Computed values

## Ir3Se2Te4 (space group C2/m), (110) surface, 15.4 Å film
PBEsol results
DOS within ~0.2 eV of EF: 0.340 states/eV per atom

## BaSrMg2Sn2 (space group #164)
r2SCAN results
modulus of rigidity (G): 21.6 GPa
E: 52.1 GPa
Poisson's ratio (μ): 0.21
density: 4.39 g cm⁻³
incompressibility K: 22.6 GPa
AU: 4.5

## C18H9BF10N2 (space group #2)
r2SCAN+rVV10 results
N 2p electron count per atom (filled states): 3.8
occupied N 2p band center relative to the valence band maximum: -6.11 eV
F 2p electron count per atom (filled states): 5.2
occupied F 2p band center relative to the valence band maximum: -6.61 eV

## Ni2CuZn6 (space group #164)
r2SCAN results
Fermi-level density of states: 0.37 per eV per atom

## TiCu4 (space group Pnma), (001) surface, 6.4 Å film
r2SCAN results
DOS within ~0.2 eV of EF: 0.499 states/eV per atom

## Ba3O2 (space group I41md)
r2SCAN+rVV10 results
modulus of rigidity (G): 6.9 GPa
E: 18.5 GPa
Poisson's ratio (μ): 0.34
density: 4.05 g cm⁻³
incompressibility K: 19.7 GPa
AU: 1.5

## C14 Laves phase BaMg2 (0001), top layer half a plane of Mg, then Ba
r2SCAN results
mean tensile surface stress (τ11 + τ22)/2: 0.7 N/m

## C10H16F6N10O2Si (space group #2)
r2SCAN+rVV10 results
splitting of the top two valence bands: 0.00 eV

## TiW2Se2S4 (space group P3m1)
r2SCAN+rVV10 results
W–S nearest-neighbor distance: 2.43 angstrom
Ti–Se nearest-neighbor distance: 2.51 angstrom

## NaH2SeI (space group #51)
r2SCAN+rVV10 results
energy above the ground-state hull: 35 meV/atom
crystal binding energy relative to isolated atoms: 2.55 eV atom⁻¹
density: 3.11 g cm⁻³
E_form (SOC): -0.555 eV atom⁻¹

## Co4H (space group P-3m1)
r2SCAN results
mean atomic volume: 8.9 Å³ per atom

## SrCaZnSi3 (space group Fmmm)
r2SCAN results
Sr 4d projected DOS at the Fermi level (states/eV per Sr atom): 0.57
Ca 3d projected DOS at the Fermi level (states/eV per Ca atom): 0.60
Zn 3d projected DOS at the Fermi level (states/eV per Zn atom): 0.011
Si 3p projected DOS at the Fermi level (states/eV per Si atom): 0.21

## Ba5In5O12 (space group #2)
r2SCAN results
C44: 35.0 GPa
C55: 46.2 GPa
C66: 42.8 GPa
C14: 4.9 GPa
C15: -3.6 GPa
C16: 5.6 GPa

## KIn2PuI6 (space group #146)
r2SCAN+U results
energy above the ground-state hull: 29 meV/atom
density: 4.42 g cm⁻³

## Fr2Mg2S3 (space group C2/m)
r2SCAN+rVV10 shifted to the HSE06 gap results
refractive index n at 23° from [100] (λ = 589 nm): 2.03
index of refraction for b-polarized light (589 nm): 2.04
index of refraction at 589 nm for light polarized 11° from the c-axis: 2.07

## C2H3P (space group #36), at 1.5 GPa
HSE06+D3 results
lowest q = 0 optical phonon frequency ν_opt (minus sign if imaginary): 76.76 1/cm

## Cr3NiRh6 (space group #11)
r2SCAN results
net spin moment: 0.00 μ_B/atom

## Ba3CoO5 (space group #140)
r2SCAN+U results
me*: 6.90 m₀

## glassy 74Al2O3·26B2O3
r2SCAN with HSE06's shift results
remark: a learned potential made the glass
computed Tauc optical gap: 5.997 eV
n(633 nm): 1.641

## Zr3Mn2In3 (space group #189)
r2SCAN with spin–orbit coupling results
magnetization due to electron spin: 0.31 T

## Ba2LaGaSe5 (space group #2)
r2SCAN+rVV10 results
DOS effective mass md* of the conduction band: 0.69 m₀
effective density of states at the conduction band edge at room temperature: 1.4e+19 cm⁻³
energy separation to the next conduction band: 0.59 eV
effective mass of holes: 0.94 m₀
mh* (DOS): 1.3 m₀
NV (300 K): 3.9e+19 cm⁻³

## UO2Cl2 (space group #62), vacancy on the Cl sublattice
r2SCAN with HSE06 band edges results
remark: further charges may be stable
zero-phonon line energy E_ZPL for capture of a hole by the defect with charge 0: 2.46 eV
Franck–Condon relaxation energy on hole trapping by the 0 charge state: 0.62 eV
⟨ħω⟩ (h⁺ capture, initial q = 0): 67 meV
classical energy barrier for hole capture by multiphonon emission at charge 0: 1.36 eV
PL band maximum ħω_max for radiative capture of a VBM hole in charge state 0: 1.84 eV
emission bandwidth at room temperature for hole capture by a center of charge 0: 0.52 eV

## LiCuGa2S4 (space group #82)
r2SCAN results
computed band gap Eg: 2.06 eV

## FeI2 (space group #12), at 300 K
r2SCAN+U+rVV10 results
median mean free path of heat-carrying phonons: 9.8 nm
median group velocity of heat-carrying phonons: 1.6 km/s
κ-weighted median phonon relaxation time: 5.5 ps

## trigonal Se (11-20) (space group #152), top layer 2 Se, then Se, from the bulk band edges
HSE06 results
surface electron affinity (EA): 3.82 eV
measured: Se (P3121): surface electron affinity = 3.7 eV

## CuAl8 (100) (space group #139), 8.4 Å film
HISS results
vacuum work function: 3.76 eV

## DyNiGe2 (space group #63)
r2SCAN results
principal component of the electric field gradient at the nickel site: -1.07 ×10²¹ V/m²
asymmetry parameter of the electric field gradient at Ni: 0.09
magnitude of the Ni quadrupole coupling constant: 4.21 MHz
highest ν_NQR(Ni): 2.11 MHz

## CoCu2Al3 (space group P4/mmm)
r2SCAN results
Co 3d electron count per atom (filled states): 8.1
DOS-weighted average of E − EF over occupied Co 3d states: -2.21 eV
Cu 3d electron count per atom (filled states): 9.7
DOS-weighted average of E − EF over occupied Cu 3d states: -4.39 eV
Al 3p electron count per atom (filled states): 2.5
DOS-weighted average of E − EF over occupied Al 3p states: -4.65 eV

## 3C-SiC (space group F-43m), B on C's site next to P on Si's site
HSE06 results
pairing energy (> 0 is attractive) for B_C^{0} + P_Si^{+} -> (B_C–P_Si)^{+}: 0.73 eV
pairing energy (> 0 is attractive) for B_C^{-} + P_Si^{+} -> (B_C–P_Si)^{0}: 1.21 eV

## HfRh2Ga (space group #139), neutral vacancy on the Ga sublattice, 32-atom cell, from the pure elements
PET-OMat-S (machine-learned potential) results
energy of formation: 2.47 eV

## Ti2Si2O7 (space group C2/m)
HSE06 results
ion-clamped dielectric constant: 3.45
index of refraction (n): 1.86
optical birefringence: 0.055
sub-bandgap reflectance: 0.090
electronic polarisability: 13.0 Å³ per formula unit

## Sc4GeO8 (space group #12)
PBEsol results
me*: 0.82 m₀